DFT results

NiCuF5 (Immm, No. 71) was studied in r2SCAN+U shifted to the HSE06 gap, where its refractive index for 589 nm light polarised parallel to the a-axis equals 2.12, its b-axis refractive index at 589 nm equals 1.98 and its c-axis refractive index at 589 nm equals 2.50.
Within r2SCAN+U shifted to the HSE06 gap, alluaudite-type Na2MnFe2P3O12 is found to have a refractive index n at 24° from [010] (λ = 589 nm) of 1.45, a refractive index at 589 nm at 32° to the c axis of 1.48 and a refractive index at 589 nm for light polarized at 44° to a of 1.76.
Within r2SCAN+rVV10 shifted to the HSE06 gap, C13H11NO5 (P-1, No. 2) is found to have a refractive index n at 32° from [010] (λ = 589 nm) of 1.62, a refractive index at 589 nm for light polarized at 32° to a of 1.87 and a refractive index approximately perpendicular to (001) at a wavelength of 589 nm of 2.11.
TcRb3H8 (I-42m, No. 121) was studied in r2SCAN shifted to the HSE06 gap, where its index of refraction at 589 nm for light polarized perpendicular to the c-axis equals 1.83 and its c-axis refractive index at 589 nm equals 1.80.
SrN2H6Cl2 (C2/m, No. 12) was studied in r2SCAN+rVV10 shifted to the HSE06 gap, where its refractive index at 589 nm for light polarized at 45° to a equals 1.52, its b-axis refractive index at 589 nm equals 1.55 and its refractive index at 589 nm at 41° to the c axis equals 1.57.
MnZnCsF6 (Imma, No. 74) was studied in r2SCAN+U shifted to the HSE06 gap, where its refractive index for 589 nm light polarised parallel to the a-axis equals 1.56, its b-axis refractive index at 589 nm equals 1.50 and its c-axis refractive index at 589 nm equals 1.56.
Pa2O4Se (R-3m, No. 166) was studied in r2SCAN shifted to the HSE06 gap, where its index of refraction at 589 nm for light polarized perpendicular to the c-axis equals 3.60 and its c-axis refractive index at 589 nm equals 3.76.
Bi4Ba8O17 (I4mm, No. 107) was studied in r2SCAN shifted to the HSE06 gap, where its index of refraction at 589 nm for light polarized perpendicular to the c-axis equals 2.40 and its c-axis refractive index at 589 nm equals 2.35.
CoY6Cl10 (P-1, No. 2) was studied in r2SCAN+rVV10 shifted to the HSE06 gap, where its refractive index n at 29° from [010] (λ = 589 nm) equals 1.92, its refractive index at 589 nm for light polarized at 35° to a equals 2.22 and its refractive index at 589 nm at 47° to the c axis equals 2.36.
C26H38N2 (P-1, No. 2) was studied in r2SCAN+rVV10 shifted to the HSE06 gap, where its refractive index n at 52° from [010] (λ = 589 nm) equals 1.58, its refractive index at 589 nm for light polarized at 40° to a equals 1.75 and its refractive index at 589 nm at 22° to the c axis equals 1.79.
CdAgF4 (I4/mcm, No. 140) was studied in r2SCAN shifted to the HSE06 gap, where its index of refraction at 589 nm for light polarized perpendicular to the c-axis equals 1.72 and its c-axis refractive index at 589 nm equals 1.88.
PbRbBr3 (Cmcm, No. 63) was studied in r2SCAN+rVV10 shifted to the HSE06 gap, where its refractive index for 589 nm light polarised parallel to the a-axis equals 2.09, its b-axis refractive index at 589 nm equals 2.05 and its c-axis refractive index at 589 nm equals 2.14.